1. ZnTiMg in P4/nmm: r²SCAN DOS near E$_F$ (about ±0.4 eV) 0.669 states/eV per atom
2. C2H10BGa in P212121: r²SCAN+rVV10 E_above_hull 92 meV per atom, cohesive energy 3.55 eV per atom, density 1.53 g cm⁻³
3. BaSrCa2Se4 in P2/m, at 600 K: r²SCAN+rVV10 intragrain lattice thermal conductivity along a for a grain size of 100 nm 1.9 W/(m·K), lattice contribution to the thermal conductivity along b within one grain of size 100 nm 2.1 W/(m·K), intragrain lattice thermal conductivity along c for a grain size of 100 nm 1.8 W/(m·K)
4. Tc$_2$Lu Laves phase: r²SCAN elastic constant C$_{11}$ 229 GPa, elastic constant C$_{12}$ 191 GPa, elastic constant C$_{13}$ 149 GPa, elastic constant C$_{33}$ 272 GPa, elastic constant C$_{44}$ 21.7 GPa
5. GaCuFe in P6$_3$/mmc: r²SCAN mean atomic volume 12.7 Å³/atom
6. NH$_4$TlCl$_3$ in P1: r²SCAN+rVV10 mean net atomic charge of Tl from Bader analysis 1.06 e, mean net atomic charge of N from Bader analysis -1.15 e, mean net atomic charge of H from Bader analysis 0.49 e, mean net atomic charge of Cl from Bader analysis -0.63 e
7. La$_4$CaP$_5$ in Immm: r²SCAN+rVV10 mean atomic volume 27.2 Å³/atom
8. Rh$_3$Mo$_2$Mg in P4/mmm: r²SCAN c-axis resistivity scaling figure of merit (ρ$_{0λ}$) 9.663 10⁻¹⁶ Ω m²
9. PtMo in Pmma: WC DOS near E$_F$ (about ±0.4 eV) 0.695 states/eV per atom
10. MgGeP$_2$O$_8$ in C2/m, at 300 K: r²SCAN median MFP of heat-carrying phonons 29 nm, median group velocity of heat-carrying phonons 4.2 km/s, median relaxation time τ of the heat carriers 6.4 ps
11. Cu$_2$MgGeSeTe$_3$ in Cm, on the lattice of MgCu2SiSeTe3: r²SCAN (remark: without LO-TO splitting) highest Γ-point phonon frequency 284 cm⁻¹
12. AlGa$_3$N$_4$ in P$\bar{4}$3m, Ga vacancy, in the growth that favours it most: r²SCAN with HSE06 band edges (remark: further charges may be stable) formation energy with the Fermi level at midgap 7.11 eV
13. stannite-type silver zinc tin sulfide, Sn-site Al: r²SCAN with HSE06 band edges E(1-/0) - E$_{VBM}$ 0.10 eV, E$_{CBM}$ - E(1-/0) 1.24 eV
14. zinc metasilicate ilmenite, (0001) slab, outermost layer Zn, subsurface 3 O: r²SCAN Zn surface-atom displacement along the outward normal, referenced to the slab center -0.40 angstrom
15. MoLi$_2$KF$_6$ in C2: r²SCAN+U formation energy per atom -3.00 eV per atom
16. Ni$_9$VMg$_2$ in P4/mmm: r²SCAN V 3d partial density of states at the Fermi level per eV per V atom 0.56, Ni 3d partial density of states at the Fermi level per eV per Ni atom 0.52